r²SCAN shifted to the HSE06 gap + spin-orbit coupling predicts that FrRb4Au5 in P4/mmm, tetragonal has a computed onset above band gap of 1.11 eV, an onset of direct absorption at 10 per μm of 2.08 eV, a direct absorption at 589 nm of 11 per μm and an efficiency of an ideal solar cell 0.5 μm thick by direct absorption of 4.0 %.

r²SCAN+rVV10 shifted to the HSE06 gap predicts that Sc2In3PuTe6 in C2/m, monoclinic has a computed onset above band gap of 0.17 eV, an onset of direct absorption at 10 per μm of 0.60 eV, a direct absorption at 589 nm of 25 per μm and an efficiency of an ideal solar cell 0.5 μm thick by direct absorption of 5.8 %.

r²SCAN shifted to the HSE06 gap gives Ca2PdO4 in Pbam, orthorhombic a computed onset above band gap of 0.38 eV, an onset of direct absorption at 10 per μm of 3.68 eV, a direct absorption at 589 nm of 0.00 per μm and an efficiency of an ideal solar cell 0.5 μm thick by direct absorption of 5.8 %.

r²SCAN shifted to the HSE06 gap predicts that Na3PSe3S in R3c, rhombohedral has a computed onset above band gap of 1.16 eV, an onset of direct absorption at 10 per μm of 4.23 eV, a direct absorption at 589 nm of 0.00 per μm and an efficiency of an ideal solar cell 0.5 μm thick by direct absorption of 2.0 %.

r²SCAN+U shifted to the HSE06 gap predicts that MnCrNbO6 in P42nm has a computed onset above band gap of 0.16 eV, an onset of direct absorption at 10 per μm of 3.24 eV, a direct absorption at 589 nm of 0.00 per μm and an efficiency of an ideal solar cell 0.5 μm thick by direct absorption of 9.5 %.

r²SCAN+U shifted to the HSE06 gap predicts that YFeO4 in I4_1/amd, tetragonal has a computed onset above band gap of 0.44 eV, an onset of direct absorption at 10 per μm of 2.10 eV, a direct absorption at 589 nm of 11 per μm and an efficiency of an ideal solar cell 0.5 μm thick by direct absorption of 16.7 %.

r²SCAN shifted to the HSE06 gap + spin-orbit coupling gives CsTl2PbBr5 in Immm a computed onset above band gap of 0.00 eV, an onset of direct absorption at 10 per μm of 2.76 eV, a direct absorption at 589 nm of 0.00 per μm and an efficiency of an ideal solar cell 0.5 μm thick by direct absorption of 15.2 %.

r²SCAN+rVV10 shifted to the HSE06 gap gives Ba2InCrTe5 in Cmc21 a computed onset above band gap of 0.50 eV, an onset of direct absorption at 10 per μm of 1.33 eV, a direct absorption at 589 nm of 13 per μm and an efficiency of an ideal solar cell 0.5 μm thick by direct absorption of 12.8 %.

r²SCAN+rVV10 shifted to the HSE06 gap gives CsMgSbS3 in P2_1/m, monoclinic a computed onset above band gap of 0.31 eV, an onset of direct absorption at 10 per μm of 3.16 eV, a direct absorption at 589 nm of 0.00 per μm and an efficiency of an ideal solar cell 0.5 μm thick by direct absorption of 8.7 %.

r²SCAN+rVV10 shifted to the HSE06 gap predicts that C12H6N4O2S in P-1 has a computed onset above band gap of 0.08 eV, an onset of direct absorption at 10 per μm of 3.41 eV, a direct absorption at 589 nm of 0.00 per μm and an efficiency of an ideal solar cell 0.5 μm thick by direct absorption of 13.0 %.

r²SCAN shifted to the HSE06 gap predicts that Ag2IrF7 in C2/c, monoclinic has a computed onset above band gap of 0.03 eV, a direct absorption at 589 nm of 0.00 per μm and an efficiency of an ideal solar cell 0.5 μm thick by direct absorption of 10.8 %.

r²SCAN+rVV10 shifted to the HSE06 gap gives Tl5BiSe4 in C2/m, monoclinic a computed onset above band gap of 0.44 eV, an onset of direct absorption at 10 per μm of 1.80 eV, a direct absorption at 589 nm of 25 per μm and an efficiency of an ideal solar cell 0.5 μm thick by direct absorption of 12.8 %.

r²SCAN+rVV10 shifted to the HSE06 gap gives TlCuCdS2 in P2/c a computed onset above band gap of 0.60 eV, an onset of direct absorption at 10 per μm of 2.93 eV, a direct absorption at 589 nm of 0.00 per μm and an efficiency of an ideal solar cell 0.5 μm thick by direct absorption of 7.7 %.

r²SCAN shifted to the HSE06 gap gives AgMgP2O7 in C2 a computed onset above band gap of 0.04 eV, an onset of direct absorption at 10 per μm of 2.26 eV, a direct absorption at 589 nm of 0.00 per μm and an efficiency of an ideal solar cell 0.5 μm thick by direct absorption of 16.8 %.

r²SCAN shifted to the HSE06 gap predicts that CaAl2B28 in P1, triclinic has a computed onset above band gap of 0.49 eV, an onset of direct absorption at 10 per μm of 3.33 eV, a direct absorption at 589 nm of 4.2 per μm and an efficiency of an ideal solar cell 0.5 μm thick by direct absorption of 20.1 %.

r²SCAN+rVV10 shifted to the HSE06 gap gives KGdSiTe4 in P21 a computed onset above band gap of 0.19 eV, an onset of direct absorption at 10 per μm of 2.55 eV, a direct absorption at 589 nm of 1.7 per μm and an efficiency of an ideal solar cell 0.5 μm thick by direct absorption of 20.9 %.